Calculated properties

## B2AlP2Sb (space group P3m1)
PET-OMAD-S (machine-learned potential) results
lowest zone-centre optic mode frequency (negative when imaginary): 93.55 cm^-1
isotropically averaged linear thermal expansion coefficient (TEC) at 300 K: 4.593 ppm/K
linear thermal expansion coefficient perpendicular to the c axis at 300 K: 6.447 ppm/K
c-axis coefficient of thermal expansion (CTE) at 300 K: 0.886 ppm/K
Gruneisen gamma at 300 K: 0.763
heat capacity at constant pressure (300 K): 113.34 J/(mol K)